DFT results

Task: estimate the r²SCAN result for anti-ThCr2Si2-type Er2BiO2.
Answer: ε_2 at 0.5 eV excluding the intraband (Drude) term 14, ε_2 at 0.75 eV excluding the intraband (Drude) term 2.8, ε_2 at 1 eV excluding the intraband (Drude) term 1.1, ε_2 at 1.25 eV excluding the intraband (Drude) term 0.50, ε_2 at 1.5 eV excluding the intraband (Drude) term 0.26 and ε_2 at 2 eV excluding the intraband (Drude) term 0.16

Q: What does r²SCAN give for Y2Ni2Si (C2/c)?
A: The ε_2 at 3 eV excluding the intraband (Drude) term is 11 and the ε_2 at 5 eV excluding the intraband (Drude) term is 7.0.

Q: What does r²SCAN give for Hf6CoAl2 (P-62m)?
A: The ε_2 at 0.5 eV excluding the intraband (Drude) term is 47, the ε_2 at 0.75 eV excluding the intraband (Drude) term is 33, the ε_2 at 1 eV excluding the intraband (Drude) term is 24, the ε_2 at 1.25 eV excluding the intraband (Drude) term is 24, the ε_2 at 1.5 eV excluding the intraband (Drude) term is 22 and the ε_2 at 2 eV excluding the intraband (Drude) term is 18.

Task: estimate the r²SCAN result for Sc5Ir6Al (Immm).
Answer: ε_2 at 0.5 eV excluding the intraband (Drude) term 107, ε_2 at 0.75 eV excluding the intraband (Drude) term 103, ε_2 at 1 eV excluding the intraband (Drude) term 63, ε_2 at 1.25 eV excluding the intraband (Drude) term 43, ε_2 at 1.5 eV excluding the intraband (Drude) term 29 and ε_2 at 2 eV excluding the intraband (Drude) term 15